Computed values

r2SCAN+rVV10 gives C$_{48}$H$_{26}$S$_2$ [C2] a ⟨q$_{Bader}$⟩(C) of -0.05 e, a ⟨q$_{Bader}$⟩(H) of 0.06 e and a ⟨q$_{Bader}$⟩(S) of 0.29 e. HSEsol+SOC gives AgAuIn$_4$ [P4/mmm] a calculated E$_g$ of 0.0 eV. r2SCAN+rVV10 gives amorphous Ga30As6Te64 (remark: a learned potential made the glass; this method failed its lab check; its conductivities tend to be low) a thermal conductivity at 600 K from Allen-Feldman theory of 0.144 W m⁻¹ K⁻¹. r2SCAN meta-GGA predicts that TaVMo$_2$B$_4$ [Amm2] has a D$_{calc}$ of 9.48 g/cm³, an energy relative to competing phases of 12 meV atom⁻¹, a cohesive energy of the solid of 6.79 eV per atom and a D(E$_F$) of 0.44 per eV per atom. r2SCAN meta-GGA predicts that HfNi9Al2 [P4/mmm] has a formation energy of -0.4 eV per atom. HSE06 hybrid DFT predicts that Zr6PtSb2 [P-62m] has a lowest optical phonon frequency at Γ (imaginary shown as negative) of 100.0 cm-1. r2SCAN+rVV10 gives Eu$_4$OBr$_6$ [P6$_3$mc] a net magnetic moment μ of 2.5 Bohr magnetons per atom. r2SCAN meta-GGA predicts that BaMn2PAs [I4mm] (remark: doubtful) has a formation energy of -0.8 eV per atom. r2SCAN meta-GGA predicts that Sc2Al [P63/mmc] has a free-carrier plasma frequency of 2.88 eV, a root mean square (RMS) electron velocity on the Fermi surface of 2.70 ×10⁵ m/s, a ρ$_0$ × λ of 17.4 ×10⁻¹⁶ Ω m², a lowest plasma frequency ω$_p$ of 2.63 eV, a largest principal plasma frequency of 3.33 eV and a resistivity scaling figure of merit ρλ for the best axis of 13.5 ×10⁻¹⁶ Ω m². AK13 predicts that KLiNb2Se6 [R3] (remark: doubtful) has an orientationally averaged electronic relative permittivity ε$_r$,∞ of 8.729 and a directionally averaged long-wavelength refractive index of 2.954. r2SCAN meta-GGA gives ordered Mg$_{0.5}$Cd$_{0.5}$S [P$\bar{4}$m2] a V/N of 24 A^3/atom. r2SCAN meta-GGA gives SrIrPt [Imma] a N(E$_F$) of 0.50 per eV per atom. r2SCAN+rVV10 gives chromium phosphorus tetrasulfide [P$\bar{1}$] a V$_{zz}$ at the Cr nucleus of 0.82 ×10²¹ V/m², an electric field gradient asymmetry η at the chromium nucleus of 0.22, a magnitude of e²qQ/h at the Cr site of 2.96 MHz, a highest ν$_{NQR}$(Cr) of 1.49 MHz, a V$_{zz}$ at the P nucleus of -3.27 ×10²¹ V/m² and an electric field gradient asymmetry η at the phosphorus nucleus of 0.42. r2SCAN+rVV10 gives K$_2$NaInBi$_2$ [Ibam] a 11 component of the elastic stiffness tensor in Voigt notation of 34.8 GPa, a 12 component of the elastic stiffness tensor in Voigt notation of 13.2 GPa, a 13 component of the elastic stiffness tensor in Voigt notation of 9.3 GPa, a 22 component of the elastic stiffness tensor in Voigt notation of 31.0 GPa, a 23 component of the elastic stiffness tensor in Voigt notation of 12.4 GPa and a 33 component of the elastic stiffness tensor in Voigt notation of 33.4 GPa. r2SCAN meta-GGA predicts that Li2ZnCl4 [Fd-3m] has an average on-site IFC (Li) of 25 N/m, an average on-site IFC (Zn) of 116 N/m and an average on-site IFC (Cl) of 69 N/m. M08-SO gives ordered HgSe$_{0.6}$Te$_{0.4}$ [Imm2] a calculated E$_g$ of 0.7 eV. r2SCAN shifted to the HSE06 gap predicts that Mg$_2$VNi$_3$Sb$_3$ [Cc] has a calculated offset of the absorption onset above the band gap of 0.28 eV, an optical absorption edge at 10 μm⁻¹ (direct transitions only) of 1.01 eV, an absorption coefficient at 589 nm from direct transitions of 64 per μm and a maximum theoretical PV efficiency for a 0.5-micrometer-thick absorber (direct absorption only) of 16.0 %. r2SCAN meta-GGA gives La$_2$Co$_2$Sn [Cmmm] a V/N of 24 A^3/atom. HSE06 hybrid DFT gives TlNi$_2$S$_3$ [R$\bar{3}$m] a calculated E$_g$ of 1.2 eV. r2SCAN meta-GGA gives Ba$_2$Cu(AsO$_4$)$_2$ [P$\bar{1}$] a 45 component of the elastic stiffness tensor in Voigt notation of -0.9 GPa, a 46 component of the elastic stiffness tensor in Voigt notation of -1.1 GPa and a 56 component of the elastic stiffness tensor in Voigt notation of 10.4 GPa. r2SCAN+rVV10 predicts that amorphous In44Ga28Zn28 oxide (remark: a learned potential made the glass) has an average Born effective charge of Ga of 2.92 e, an average Born effective charge of In of 3.24 e, an average Born effective charge of O of -2.09 e and an average Born effective charge of Zn of 2.12 e. GGA-PBEsol predicts that Cd$_3$Be$_2$S$_3$Te$_2$ [I$\bar{4}$m2] has an effective mass of electrons of 0.13 mₑ. QSGW predicts that cubic Hf3N4 [I-43d] has a calculated E$_g$ of 2.1 eV. In experiments on it, the band gap is 1.8 eV (cubic (c-Hf3N4)). r2SCAN meta-GGA predicts that SrIn$_4$Ga$_2$ [Cmmm] has a shortest Ga–Ga bond length of 2.50 Å, a shortest In–Ga bond length of 2.86 Å and a shortest Sr–Ga bond length of 3.56 Å. r2SCAN+rVV10 gives Ca5Sn2As6 [Pbam] an effective mass of electrons of 0.20 mₑ. r2SCAN+rVV10, from the optical spectrum gives Ba$_3$NTe [P6$_3$/mmc] an ω$_p$,intra of 2.63 eV. r2SCAN meta-GGA gives Sr$_2$DyNbO$_6$ [P2$_1$/c] a 46 component of the elastic stiffness tensor in Voigt notation of 6.6 GPa. r2SCAN+rVV10 predicts that the (01-12) surface of La3Ac4Po8 [R-3m] has a surface energy per unit area of 0.5 J/m2. r2SCAN meta-GGA predicts that the wurtzite indium monoantimonide (10$\bar{1}$0) surface (remark: on (10−10), next to In and Sb) has a r2SCAN activation energy for H$_2$ dissociation from the gas phase of 1.39 eV, an energy of dissociatively adsorbed H$_2$ with adjacent fragments, using the r²SCAN functional of 0.61 eV and a H$_2$ dissociation TS energy (r2SCAN) of 1.39 eV. PBE0 predicts that scandium orthoaluminate perovskite has a net magnetic moment μ of 0.0 Bohr magnetons per atom. r2SCAN meta-GGA predicts that Y$_3$GaN [Cmcm] has a Pugh ratio (K/G) of 1.48, a longitudinal elastic wave velocity (v$_l$) of 5.50 km s⁻¹, a transverse wave speed c$_T$ of 3.28 km s⁻¹, an average speed of sound of 3.63 km s⁻¹, a Debye temperature T$_D$ of 389 K and a minimum phonon thermal conductivity of 0.87 W m⁻¹ K⁻¹. DFT-LDA gives ordered Mo$_{0.5}$W$_{0.5}$S$_3$ [C2/m] a bulk modulus B$_0$ of 96 GPa.